Calculated properties

V5NiPd4 [P4/mmm, #123]
functional: r²SCAN
magnetic moment: 0.0 μB per atom

CdGeN2 [I-42d, #122], cadmium on the germanium site (CdGe)
functional: r2SCAN with HSE06 band edges
unpaired electrons (charge +3): 1
unpaired electrons (charge +2): 0.00
unpaired electrons (charge +1): 1
unpaired electrons (charge 0): 2
unpaired electrons (charge -1): 1
unpaired electrons (charge -2): 0.00

Sr3CaMn2FeO10 [I4mm, #107]
functional: r2SCAN+U
field gradient Vzz (Ca): -1.41 ×10²¹ V/m²
field gradient's asymmetry (Ca): 0.00
quadrupole coupling size (Ca): 1.39 MHz
highest NQR line (Ca): 0.299 MHz
field gradient Vzz (Fe): 0.15 ×10²¹ V/m²
field gradient's asymmetry (Fe): 0.00

Cu6ZrWS8 [F-43m]
functional: r²SCAN
remark: signs depend on the cell's orientation
electrons' part of the Pockels coefficient (r41): -0.14 pm/V